PET-MAD-S 1.6 (machine-learned potential) run on Pb₂GeSiO₈ in Cmm2 finished: unit cell volume = 266.3 Å³, number of formula units Z = 2, volume per atom = 11.10 Å³
r2SCAN run on Sb3Al2P4As in R3m finished: unit cell volume (hexagonal axes, 30 atoms) = 858.7 Å³
r2SCAN run on In2GaAlN4 in P3m1 finished: unit cell volume (8 atoms) = 105.8 Å³
r2SCAN run on ScIn2AlO6 in P-6m2 finished: unit cell volume = 118.6 Å³, number of formula units Z = 1, volume per atom = 11.86 Å³
r2SCAN run on Al₇P₂As₃Sb₂ in Cm finished: unit cell volume (28 atoms) = 668.3 Å³
r2SCAN+rVV10 run on Li3TaO4 in P2/c finished: cell volume V (48 atoms) = 441.1 Å³, volume per atom = 9.190 Å³
PBEsol run on HgCd₂PbSe₄ in Fmm2 finished: unit cell volume = 987.9 Å³, number of atoms in the cell = 32
r2SCAN run on Zn₂AuMg in I4̄m2 finished: unit cell volume = 127.1 Å³, number of atoms in the cell = 8
PBE run on La₂O₂Te in I4/mmm finished: unit cell volume (Z = 2) = 225.7 Å³
r2SCAN+rVV10 run on PuPaNaS₄ in Imma finished: volume of the conventional unit cell = 787.9 Å³, number of atoms in the cell = 28, volume per atom = 28.14 Å³
LDA run on ScBN₂ in P3̄m1 finished: unit cell volume = 75.23 Å³, number of atoms in the cell = 8
rVV10 run on BiLaO₂I₂ in P4mm finished: cell volume (Z = 1) = 156.7 Å³
PBEsol run on RhRuZrMg in P4̄3m finished: volume of the conventional unit cell (Z = 4) = 253.6 Å³
EAM (force field) run on AuPtFe₆ in P4/mmm finished: unit-cell volume (8 atoms) = 99.43 Å³
r2SCAN run on beta-PbO in Pbcm finished: unit cell volume = 164.1 Å³, number of formula units Z = 4
PBEsol run on CuAuO in Cmcm finished: cell volume = 180.0 Å³, number of formula units Z = 4